| Compound | Space group | Functional | Result |
|---|---|---|---|
| Li3MnO2F2 | Cmmm, #65 | r2SCAN+U | conventional cell volume 139.5 Å³; number of formula units Z 2; volume per atom 8.720 Å³ |
| Pt3RhO5 | P-3m1, #164 | r2SCAN meta-GGA | conventional cell volume 220.7 Å³; number of atoms in the cell 18 |
| SrAuO2 | C2/m, #12 | MACE-MPA-0 (machine-learned potential) | conventional cell volume 261.1 Å³; number of atoms in the cell 16 |
| K3NaH2O2Cl2 | Pm, #6 | GGA-PBEsol | conventional cell volume 193.6 Å³; number of atoms in the cell 10 |